First-principles data

[vdW-DF-C09] TaNbP2 [P-6m2]: ΔE_f = -1.0 eV per atom
[r2SCAN meta-GGA] palmierite-type strontium orthovanadate: ρ = 4.48 g/cc, decomposition energy (negative if stable) = -90 meV/atom, E_coh = 6.01 eV per atom
[DFT (PBE)] hexagonal WO3 [P6/mmm], (11-20) surface, 12.3 Å film: surface electron affinity (EA) = 6.3 eV [experimental value: WO3 (P21/c): surface electron affinity = 6.4 eV]
[DFT (PBE)] YOs2B2 [Fddd]: ρ = 11.09 g/cc, decomposition energy (negative if stable) = -6 meV/atom, E_coh = 7.16 eV per atom, total DOS at the Fermi energy = 0.32 per eV per atom
[DFT (PBE)] Cu2Sb-type manganese aluminum germanide(001) surface [P4/nmm], 5.8 Å thick film: largest atomic spin magnetic moment = 2.156 μB
[DFT (PBE)] YSi2 (yttrium disilicide) [P6/mmm], (10-11) surface: surface energy γ = 0.6 J/m²
[G0W0 with spin-orbit coupling] MgCdSn2P4 [I-42m]: computed energy gap = 1.2 eV
[DFT (PBEsol)] GaAlP2 [P3m1]: volume = 20 Å³/atom